First-principles data

non-crystalline germanium-oxygen (33.3 at.% Ge and 66.7 at.% O), substitutional Ni on the Ge site, mean across sites by HSE06 (remark: this method failed its lab check; a learned potential made the glass; only 3 of 6 sites gave a value) => effective correlation energy U (charge -1) 2.47 eV
amorphous La2Hf2O7, W on Hf's site, mean over sites by HSE06 (remark: this method failed its lab check; a learned potential made the glass) => effective correlation energy U (charge +1) 0.58 eV, effective correlation energy U (charge 0) 0.55 eV
amorphous Zr2Al2O7, Zr on Al's site, mean over sites by HSE06 (remark: this method failed its lab check; a learned potential made the glass; only 3 of 6 sites gave a value) => effective correlation energy U (charge 0) 0.05 eV
non-crystalline aluminum-oxygen (40 at.% Al and 60 at.% O), substitutional Fe on the Al site, mean across sites by HSE06 (remark: this method failed its lab check; a learned potential made the glass) => effective correlation energy U (charge 0) 2.90 eV, effective correlation energy U (charge -1) 2.37 eV
amorphous Hf2Si2O5N2, Ta on Hf's site, mean over sites by HSE06 (remark: this method failed its lab check in oxides; a learned potential made the glass) => effective correlation energy U (charge 0) 0.20 eV
amorphous La2O3, Au on La's site, mean over sites by HSE06 (remark: this method failed its lab check; a learned potential made the glass) => effective correlation energy U (charge -1) -0.87 eV
non-crystalline silicon-nitrogen-oxygen (40 at.% Si, 40 at.% N and 20 at.% O), substitutional Te on the Si site, mean across sites by HSE06 (remark: this method failed its lab check in oxides; a learned potential made the glass; only 3 of 6 sites gave a value) => effective correlation energy U (charge +1) 0.19 eV, effective correlation energy U (charge 0) 3.12 eV
non-crystalline aluminum-nitrogen-oxygen (42.9 at.% Al, 14.3 at.% N and 42.9 at.% O), holes trapped by the film itself, mean across sites by HSE06 (remark: this method failed its lab check in oxides; a learned potential made the glass) => effective correlation energy U (charge +1) -0.12 eV
amorphous Nb2O5, O vacancy, mean over sites by HSE06 (remark: this method failed its lab check; a learned potential made the glass; only 2 of 6 sites gave a value) => effective correlation energy U (charge +1) -0.10 eV
amorphous SiO2, interstitial Ca, mean over sites by HSE06 (remark: this method failed its lab check; a learned potential made the glass; HSE06 spreads holes too much in silica; only 2 of 6 sites gave a value) => effective correlation energy U (charge +1) -0.61 eV
non-crystalline Si3N4, substitutional W on the Si site, mean across sites by HSE06 (remark: this method failed its lab check in oxides; a learned potential made the glass) => effective correlation energy U (charge +1) 1.12 eV, effective correlation energy U (charge 0) 0.85 eV
amorphous LaAlO3, interstitial Ti, mean over sites by HSE06 (remark: this method failed its lab check; a learned potential made the glass) => effective correlation energy U (charge +3) 1.17 eV, effective correlation energy U (charge +2) 0.48 eV, effective correlation energy U (charge +1) 0.61 eV